LAK gives triclinic KSbSe$_{2}$ (P$\bar{1}$, No. 2) (remark: it relaxed far from the starting structure) a volume of the conventional unit cell of 538.1 Å³ and a number of atoms in the cell of 16.
DFT (PBEsol) predicts that InGaZnO4 (R3m) has a volume of the conventional unit cell (hexagonal axes) of 245.0 Å³ and a number of formula units Z of 3.
r2SCAN+rVV10 predicts that rhombohedral ZnZrO$_{3}$ (R$\bar{3}$, No. 148) has a volume of the conventional unit cell (hexagonal axes) of 346.5 Å³ and a number of formula units Z of 6.
DFT (PBE) predicts that tetragonal V$_{2}$WO$_{6}$ (P4$_{2}$/mnm, No. 136) has a volume of the conventional unit cell of 189.9 Å³ and a number of formula units Z of 2.